DFT results

* Sc3IrGa3Sn2 (P-62m): r2SCAN Sc-3d N(E$_F$) per eV per Sc atom 0.52, Ir-5d N(E$_F$) per eV per Ir atom 0.13, Ga-4s N(E$_F$) per eV per Ga atom 0.017, Ga-4p N(E$_F$) per eV per Ga atom 0.099, Sn-5s N(E$_F$) per eV per Sn atom 0.007, Sn-5p N(E$_F$) per eV per Sn atom 0.078
* Rh3InSnSe2 (R-3m), neutral Se vacancy, Se-rich: r2SCAN+rVV10 energy of formation 2.75 eV
* MoNb$_6$Pd (I4/mmm): PBEsol C33 296.0 GPa, C44 65.13 GPa, Poisson's ratio (Hill) 0.354, longitudinal wave velocity of the polycrystalline aggregate 5.570 km/s, transverse elastic wave velocity in the polycrystal 2.647 km/s, elastic Debye temperature θ$_D$ 345.5 K
* ZnIn$_3$Sn (P2$_1$/c): r2SCAN mean net atomic charge of Zn from Bader analysis -0.13 e, mean net atomic charge of In from Bader analysis 0.11 e, mean net atomic charge of Sn from Bader analysis -0.18 e
* RbNaCu2F8 (I-4): r2SCAN shifted to the HSE06 gap n(E ⊥ c) at 589 nm 1.79, n (E ∥ c, λ = 589 nm) 1.41
* ZnGeN$_2$ (P2$_1$/c): r2SCAN √⟨u²⟩ per Cartesian component for Zn at 298 K 0.074 Å, √⟨u²⟩ per Cartesian component for Ge at 298 K 0.058 Å, √⟨u²⟩ per Cartesian component for N at 298 K 0.067 Å
* C$_{10}$H$_{10}$MnN$_4$O$_{10}$ (P2$_1$/c): r2SCAN+rVV10 EFG V$_{zz}$ (Mn) -3.93 ×10²¹ V/m², asymmetry parameter η of the Mn EFG tensor 0.65, abs(C$_Q$) for Mn 31.3 MHz, max. NQR freq. (Mn) 8.78 MHz
* AcLuTe$_3$ (Cmcm): r2SCAN cell volume per atom 34.6 Å^3/atom
* ZrHf2Se4Te2 (P3m1): r2SCAN+rVV10+SOC cell volume per atom 27.1 Å^3/atom
* Nb (Im$\bar{3}$m), dilute limit of Sb doping: r2SCAN (remark: it replaces Nb) solution enthalpy referenced to the pure solute element -1.07 eV, solution energy at the solubility limit 0.38 eV, solute relaxation volume 2.4 Å³ per solute atom, E$_{bind}$ of the solute with its most strongly bound neighboring vacancy 0.57 eV
* UMgPb2O6 (P2_1/c): r2SCAN mass per unit volume 9.09 g/cm^3, energy above the lowest-energy combination of other phases 40 meV atom⁻¹, cohesive energy per atom 5.40 eV/atom
* AlLaZnIn$_2$ (I4mm): PBEsol electrical resistivity at 300 K 20.9 micro-ohm cm
* rhombohedral LaFeO3 (R-3c): AM05+U calculated bandgap 1.41 eV
* SrAsS3 (P21/c): r2SCAN+rVV10 closest As–S contact distance 2.14 Å, closest Sr–S contact distance 3.05 Å
* CsHg$_2$VCl$_8$ (P$\bar{1}$): r2SCAN+rVV10 antiferromagnetic transition temperature 3.7 K, magnetic transition temperature (MFA) 21 K, Curie-Weiss temperature θ$_{CW}$ -20 K, bandwidth of spin-wave excitations 5.7 meV, maximum spin wave speed c$_{max}$ 5.1 km/s
* Gd3Al4SiO11N (F222): r2SCAN calculated bandgap 2.86 eV
* BaCuAs (I4$_1$md): r2SCAN+rVV10 electron effective mass in the ab plane 0.15 m_0, c-axis electron effective mass 0.099 m_0
* Sc$_2$HfAl$_3$ (Imma): r2SCAN mean net atomic charge of Sc from Bader analysis 1.24 e, mean net atomic charge of Hf from Bader analysis 0.58 e, mean net atomic charge of Al from Bader analysis -1.02 e
* LiCeZnAs$_2$ (P3m1): r2SCAN electron effective mass in the ab plane 0.57 m_0, c-axis electron effective mass 1.0 m_0
* scheelite HfGeO$_4$, H$_{i}$ defect: r2SCAN with HSE06 band edges (+1/-1) transition level above the valence band 4.34 eV, (+1/-1) transition level below the conduction band 1.87 eV
* NbV$_3$C$_2$As$_2$ (P3m1): r2SCAN absorption cross section per particle volume (C$_{abs}$/V) for a small sphere immersed in water, 400 to 700 nm 14 μm²/μm³, absorption cross section per particle volume (C$_{abs}$/V) for a small sphere immersed in water, 700 to 1350 nm 4.5 μm²/μm³
* Hf3Nd3O14PbSb (P3121): r2SCAN G 91 GPa, Young's modulus 233 GPa
* Sr$_3$Sc$_2$O$_5$Te (P4/mmm): evGW0@PBEsol calculated bandgap 3.63 eV
* K$_2$SrP$_2$O$_6$ (C2/m), at 300 K: r2SCAN frequency below which phonons contribute 90% of κ$_L$ in 100 nm grains 525 cm^-1